First-principles data

- Au8In2Al in Immm: r²SCAN g(E_F) 0.27 per eV per atom
- Ag2HgSnTeSe3 in Cm: r2SCAN + SOC (remark: The undoped crystal's own electrons and holes change the coefficient by 10 μV/K or more up to 10¹⁹ per cm³ at 300 K, up to 10²⁰ at 600 K and up to 10²⁰ at 900 K, and the second set's often at heavier doping and lower temperature too. Those values, of which some even have their sign reversed, hang on the gap, and on giving electrons and holes the same relaxation time. r2SCAN can close a real gap. HSE06 gives these bands a gap of 0.23 eV) Seebeck coefficient S of the undoped material at room temperature along the principal axis of lowest conductivity -113 uV/K, Seebeck coefficient S of the undoped material at 600 K along the principal axis of lowest conductivity -117 uV/K, Seebeck coefficient S of the undoped material at 900 K along the principal axis of lowest conductivity -121 uV/K
- stannite silver zinc tin sulfide, -1% biaxial strain in the (110) plane: r²SCAN calculated minimum direct energy gap 0.654 eV
- SrSmCuS3 in Pnma: HSE (remark: 4f levels left out) calculated minimum direct energy gap 2.15 eV, calculated fundamental gap including spin–orbit effects 2.14 eV
- SrIrGe in P63/mmc: r²SCAN principal EFG component V_zz at the Sr site -6.82 ×10²¹ V/m², strontium electric field gradient (EFG) asymmetry parameter 0.00, modulus of the strontium nuclear quadrupole coupling e²Qq/h 50.3 MHz, highest Sr NQR frequency 8.39 MHz, principal EFG component V_zz at the Ge site 12.2 ×10²¹ V/m², germanium electric field gradient (EFG) asymmetry parameter 0.00
- NbIr3Al2 in P4/mmm: r²SCAN real part of the dielectric function at 633 nm 9.6, ε_2 at 633 nm 20
- Ba3Pd7Cu2 in R-3m: r²SCAN free-carrier plasma energy without interband screening 1.83 eV, smallest principal value of unscreened ħω_p 1.58 eV, energy of the lowest plasmon mode 21.13 eV, solar absorptivity of the opaque material 48 %, daylight transmittance of a 10 nm film 22 %, width of the hyperbolic region 0.00 eV
- MgSnO2 in Pmm2, sheet, 1 layer: rVV10 cleavage energy 0.34 J/m^2
- GaSeBr7 in Pc, +2% uniaxial strain along [100]: GW (G0W0 from PBEsol) calculated band-gap energy 3.73 eV
- SrCa2WO6 in R-3: r²SCAN conduction-band effective mass 1.50 m₀
- Sn4CGe3 in Amm2: PET-OMAD-S (machine-learned potential) frequency of the lowest Γ-point optical mode (negative values denote imaginary frequencies) 13.92 cm^-1
- ZrRuRhZn in Pmmm: r²SCAN interband contribution to ε_2 at 0.5 eV 55, interband contribution to ε_2 at 0.75 eV 33, interband contribution to ε_2 at 1 eV 20, interband contribution to ε_2 at 1.25 eV 19, interband contribution to ε_2 at 1.5 eV 15, interband contribution to ε_2 at 2 eV 19
- Li2CoSi2O6 in Fdd2: HSE calculated minimum direct energy gap 5.13 eV
- SrCaLa2Se4 in P2/m: r2SCAN+rVV10 orbital-resolved DOS at E_F for Sr 4d (eV⁻¹ per Sr atom) 0.32, orbital-resolved DOS at E_F for Ca 3d (eV⁻¹ per Ca atom) 0.25, orbital-resolved DOS at E_F for La 5d (eV⁻¹ per La atom) 1.07, orbital-resolved DOS at E_F for La 4f (eV⁻¹ per La atom) 0.17, orbital-resolved DOS at E_F for Se 4p (eV⁻¹ per Se atom) 0.065
- CaCu2Se2 (01-13) in P-3m1: r²SCAN surface energy per unit area 0.38 J/m^2
- C12H16O5 in P-1: r2SCAN+rVV10 shifted to the HSE06 gap E_onset (direct absorption, α = 1/μm) 5.29 eV, calculated absorption edge offset above E_g 0.02 eV, E_onset (direct absorption, α = 10/μm) 5.32 eV, α_dir(589 nm) 0.00 per μm, ideal solar cell efficiency η (thickness L = 0.5 μm, direct absorption) 0.0 %
- tetragonal MgGeP2 (110)/tetragonal AgAlSe2 (110): r2SCAN+rVV10 (remark: not checked against measurements) valence-band offset (MgGeP2 minus AgAlSe2) 0.12 eV, conduction-band offset (MgGeP2 minus AgAlSe2) 0.03 eV
- thallium bismuth telluride in R-3m: DFT-LDA E_f -0.26 eV per atom
- NaCl-type tin monotelluride: r2SCANh bulk modulus B_0 44 GPa [observed: bulk modulus = 43.3 GPa (cubic, single crystal, 250 K, from single-crystal elastic constants)]
- BaLaCuS3 in Pnma: r2SCAN + SOC (remark: The undoped crystal's own electrons and holes change the coefficient by 10 μV/K or more up to 10¹⁸ per cm³ at 900 K, and the second set's often at heavier doping and lower temperature too. Those values hang on the gap, and on giving electrons and holes the same relaxation time. r2SCAN usually makes a gap too narrow) undoped conductivity σ divided by scattering time τ at 900 K 0.0034 ×10¹⁸ per Ω m s
- Pd4SnGe3 in Pm: r²SCAN interband contribution to ε_2 at 3 eV 13, interband contribution to ε_2 at 5 eV 8.7
- MgZrIrPt in F-43m: r²SCAN reflectivity for light of wavelength 450 nm 39 %, reflectivity for light of wavelength 550 nm 38 %, reflectivity for light of wavelength 633 nm 48 %, reflectivity for light of wavelength 650 nm 52 %
- KSrFeBr5 in C2/c: HSE calculated band-gap energy 3.63 eV
- NbAl2 in Cmcm: r²SCAN interband contribution to ε_2 at 0.5 eV 36, interband contribution to ε_2 at 0.75 eV 33, interband contribution to ε_2 at 1 eV 24, interband contribution to ε_2 at 1.25 eV 19, interband contribution to ε_2 at 1.5 eV 19, interband contribution to ε_2 at 2 eV 18